{"compound": "BeCd4SeTe4", "space_group": "R3m", "method": "r²SCAN50", "conventional cell volume (hexagonal axes, Z = 3) [Å³]": 919.6}
{"compound": "FrCl8", "space_group": "C2/m", "method": "r²SCAN+rVV10", "unit cell volume [Å³]": 526.1, "number of atoms in the cell": 18}
{"compound": "AuGaS2", "space_group": "P3m1", "method": "PBEsol", "remark": "doubtful", "volume of the unit cell [Å³]": 86.28, "number of formula units Z": 1}
{"compound": "LiAlSiO4", "space_group": "I-4", "method": "r2SCAN", "unit cell volume (Z = 2) [Å³]": 161.0}
{"compound": "Pb3SSe2", "space_group": "P21/m", "method": "HSE06", "unit cell volume [Å³]": 340.7, "number of atoms in the cell": 12}
{"compound": "CaZrN2", "space_group": "P4/nmm", "method": "r2SCAN", "unit cell volume [Å³]": 128.8, "number of atoms in the cell": 8}
{"compound": "AgInP2Se6", "space_group": "P-31c", "method": "rVV10", "unit cell volume [Å³]": 504.8, "number of formula units Z": 2}
{"compound": "HgPb2Sn", "space_group": "Cm", "method": "PET-OMAD-S (machine-learned potential)", "remark": "doubtful", "cell volume (8 atoms) [Å³]": 219.8, "volume per atom [Å³]": 27.48}
{"compound": "V10Ge7", "space_group": "P-31m", "method": "r2SCAN", "cell volume V (Z = 1) [Å³]": 239.4, "volume per atom [Å³]": 14.08}
{"compound": "Cr13Mn3", "space_group": "Amm2", "method": "r2SCAN", "unit cell volume [Å³]": 427.5, "number of atoms in the cell": 32}
{"compound": "ScNi2Rh", "space_group": "P4/mmm", "method": "r2SCAN", "cell volume V [Å³]": 53.28, "number of formula units Z": 1}
{"compound": "CaPt5", "space_group": "P6/mmm", "method": "PBE", "cell volume V (Z = 1) [Å³]": 111.9}
{"compound": "La2AlSi", "space_group": "P21/m", "method": "r2SCAN", "cell volume V (Z = 2) [Å³]": 221.7}
{"compound": "Na5SnAs3", "space_group": "P21/c", "method": "r2SCAN", "unit cell volume (36 atoms) [Å³]": 882.7}
{"compound": "AsPSe3", "space_group": "C2/m", "method": "PET-OMAD-S+D3(BJ) (machine-learned potential)", "cell volume V [Å³]": 404.5, "number of atoms in the cell": 20, "volume per atom [Å³]": 20.22}
{"compound": "calcite CaCO3", "method": "r2SCAN", "cell volume (hexagonal axes) [Å³]": 367.8, "number of atoms in the cell": 30}
{"compound": "Sc3OsAl3Si2", "space_group": "P-62m", "method": "r2SCAN", "volume of the unit cell (9 atoms) [Å³]": 154.2, "volume per atom [Å³]": 17.13}
{"compound": "Sc3Mg2In", "space_group": "P-3m1", "method": "r2SCAN", "cell volume V [Å³]": 135.8, "number of formula units Z": 1}
{"compound": "HfVNi4Si4", "space_group": "Cmmm", "method": "PBEsol", "unit-cell volume [Å³]": 254.5, "number of formula units Z": 2}
{"compound": "Ba2TiZrO6", "space_group": "P4/mmm", "method": "r2SCAN", "unit cell volume [Å³]": 138.7, "number of formula units Z": 1, "volume per atom [Å³]": 13.87}
{"compound": "ZnNiTe", "space_group": "R3m", "method": "r²SCAN+rVV10", "unit cell volume (hexagonal axes) [Å³]": 346.3, "number of formula units Z": 6}
{"compound": "cubic TlI", "method": "PBE", "cell volume (2 atoms) [Å³]": 78.71, "volume per atom [Å³]": 39.35}
{"compound": "Ti4WPd3", "space_group": "P4/mmm", "method": "HSE06", "conventional cell volume [Å³]": 125.1, "number of formula units Z": 1}
{"compound": "Cs2Hg3S4", "space_group": "Ibam", "method": "HSE06", "unit cell volume [Å³]": 1102, "number of formula units Z": 4}